r2SCAN+rVV10 run on Bi2Cu2Se5 (space group P-3m1) finished: volume of the conventional unit cell = 228.8 Å³, number of formula units Z = 1, volume per atom = 25.42 Å³
DFT-LDA run on ScSbSe3 (space group P21/m) finished: volume of the conventional unit cell (Z = 2) = 246.2 Å³
SevenNet-l3i5 (machine-learned potential) run on Ti₃W₃Al₂ (space group R32, no. 155) finished: volume of the conventional unit cell (hexagonal axes) = 369.7 Å³, number of formula units Z = 3
r2SCAN+U run on Cs₂KPuO₅ (space group Immm, no. 71) finished: unit cell volume (18 atoms) = 374.4 Å³
r2SCAN+U run on NiCrVO₇ (space group P1, no. 1) finished: unit-cell volume = 126.5 Å³, number of formula units Z = 1
GGA-PBEsol run on InScO₃ (space group P6₃/mmc, no. 194) finished: unit-cell volume = 127.8 Å³, number of atoms in the cell = 10, volume per atom = 12.78 Å³
GGA-PBE run on Sc₃Ni₄Si₂B₂ (space group Immm, no. 71) finished: unit cell volume (22 atoms) = 283.6 Å³, volume per atom = 12.89 Å³
GGA-PBE run on La₂IrI₂ (space group R-3m, no. 166) finished: conventional cell volume (hexagonal axes, 15 atoms) = 571.6 Å³, volume per atom = 38.11 Å³
r2SCAN meta-GGA run on MgPtIn₄ (space group Cmcm, no. 63) finished: cell volume (24 atoms) = 545.5 Å³
EAM (force field) run on NiCu₃ (space group Pmmm, no. 47) finished: volume of the conventional unit cell = 46.86 Å³, number of atoms in the cell = 4
r2SCAN+rVV10 run on Nd₂Ti₃O₈I₂ (space group Pbcn, no. 60) finished: cell volume V (60 atoms) = 981.0 Å³
r2SCAN0 run on Rb₂HfO₃ (space group Pnma, no. 62) finished: unit-cell volume = 549.1 Å³, number of atoms in the cell = 24
SOGGA run on ZnInAsSe (space group R3m, no. 160) finished: cell volume (hexagonal axes) = 302.6 Å³, number of formula units Z = 3
HSE06 hybrid DFT run on MoTa₂VC₃ (space group R3m, no. 160) finished: unit cell volume (hexagonal axes, Z = 3) = 236.3 Å³, volume per atom = 11.25 Å³
MACE-MPA-0 (machine-learned potential) run on WRhCo₂ (space group P4/mmm, no. 123) finished: unit-cell volume (Z = 1) = 50.76 Å³
PET-OMAD-S+D3(BJ) (machine-learned potential) run on InGaSeTe (space group Cm, no. 8) finished: conventional cell volume = 441.7 Å³, number of atoms in the cell = 16, volume per atom = 27.61 Å³
GGA-PBEsol run on Sc₂SiTe (space group R-3m, no. 166) finished: cell volume (hexagonal axes, 12 atoms) = 265.8 Å³, volume per atom = 22.15 Å³
GGA-PBEsol run on TiSiC₂ (space group P6₃mc, no. 186) finished: volume of the unit cell (8 atoms) = 92.66 Å³
r2SCAN meta-GGA run on Zr₂O(AsO₄)₂ (space group C2/m, no. 12) finished: cell volume = 743.6 Å³, number of formula units Z = 4, volume per atom = 14.30 Å³
r2SCAN+rVV10 run on C₁₆H₁₄F₂O₃S (space group P1, no. 1) finished: unit cell volume (Z = 2) = 679.7 Å³, volume per atom = 9.440 Å³
r2SCAN+rVV10 run on TlIBr (space group I4/mmm, no. 139) finished: conventional cell volume = 458.4 Å³, number of formula units Z = 4
GGA-PBE run on Cr₃SiP (space group Pnma, no. 62) finished: conventional cell volume (Z = 4) = 244.8 Å³
GGA-PBEsol run on AlB2-type NbB₂ (space group P6/mmm, no. 191) finished: unit cell volume = 27.29 Å³, number of atoms in the cell = 3, volume per atom = 9.098 Å³
LAK run on In₂PSb (space group R3m, no. 160) finished: unit cell volume (hexagonal axes, 12 atoms) = 382.1 Å³, volume per atom = 31.84 Å³